Calculated properties

crystal & space group & method & unit cell volume (Z = 1) [Å³] \\
\hline
KHSO4 & P1 & r²SCAN+rVV10 & 91.21 \\